Computed values

r²SCAN gives ScZrGa (I4mm) a quadrupole coupling size (Zr) of 8.97 MHz, a highest NQR line (Zr) of 2.69 MHz, a field gradient Vzz (Ga) of -5.64 ×10²¹ V/m², a field gradient's asymmetry (Ga) of 0.00, a quadrupole coupling size (Ga) of 23.3 MHz and a highest NQR line (Ga) of 11.7 MHz. r²SCAN gives BaSrAgZn (Amm2) a quadrupole coupling size (Zn) of 10.2 MHz and a highest NQR line (Zn) of 3.07 MHz. r²SCAN predicts that Ba₂Ag₃InGe₄ (P4̄m2) has a quadrupole coupling size (In) of 90.2 MHz and a highest NQR line (In) of 15.0 MHz. r²SCAN predicts that LaCu₂Al₉ (I4₁/amd) has a quadrupole coupling size (Cu) of 3.32 MHz and a highest NQR line (Cu) of 1.68 MHz. r²SCAN+rVV10 predicts that BaLaAuTe2S (Cmcm) has a quadrupole coupling size (S) of 14.0 MHz and a highest NQR line (S) of 7.68 MHz. r²SCAN gives EuTmCuS₃ (Cmcm) a quadrupole coupling size (Cu) of 6.49 MHz and a highest NQR line (Cu) of 3.54 MHz. r²SCAN predicts that Sc2BiS (R3m) has a quadrupole coupling size (S) of 2.62 MHz and a highest NQR line (S) of 1.31 MHz. r²SCAN gives BaCa2Ag2In2 (R-3m) a quadrupole coupling size (In) of 19.1 MHz and a highest NQR line (In) of 3.18 MHz. r²SCAN gives BaZnO₂ (P3₁21) a quadrupole coupling size (Zn) of 18.6 MHz, a highest NQR line (Zn) of 5.47 MHz, a field gradient Vzz (O) of 7.10 ×10²¹ V/m², a field gradient's asymmetry (O) of 0.14, a quadrupole coupling size (O) of 4.40 MHz and a highest NQR line (O) of 1.31 MHz. r²SCAN gives Nb₂Pt₉Al (P4/mmm) a quadrupole coupling size (Al) of 0.928 MHz and a highest NQR line (Al) of 0.278 MHz. r²SCAN predicts that LaRuPO (P4/nmm) has a quadrupole coupling size (Ru) of 57.0 MHz, a highest NQR line (Ru) of 17.1 MHz, a field gradient Vzz (P) of -2.63 ×10²¹ V/m², a field gradient's asymmetry (P) of 0.00, a field gradient Vzz (O) of 0.81 ×10²¹ V/m² and a field gradient's asymmetry (O) of 0.00. r²SCAN gives La₂Ni₃Rh (R3̄m) a quadrupole coupling size (Ni) of 12.9 MHz, a highest NQR line (Ni) of 7.44 MHz, a field gradient Vzz (Rh) of -12.6 ×10²¹ V/m² and a field gradient's asymmetry (Rh) of 0.00. r²SCAN gives La3NiRu (Pmmn) a quadrupole coupling size (Ru) of 46.4 MHz and a highest NQR line (Ru) of 13.8 MHz. r²SCAN gives Hf3Ti2Pt3 (P63/mcm) a quadrupole coupling size (Ti) of 16.3 MHz and a highest NQR line (Ti) of 3.49 MHz. r²SCAN+rVV10 gives C₄H₈BNaO₄ (C2/c) a quadrupole coupling size (B) of 0.628 MHz and a highest NQR line (B) of 0.314 MHz. r²SCAN+rVV10 predicts that NiPdTaTe₃ (P2₁/m) has a quadrupole coupling size (Pd) of 83.4 MHz, a highest NQR line (Pd) of 24.3 MHz, a field gradient Vzz (Ta) of -10.1 ×10²¹ V/m², a field gradient's asymmetry (Ta) of 0.37, a quadrupole coupling size (Ta) of 771 MHz and a highest NQR line (Ta) of 163 MHz.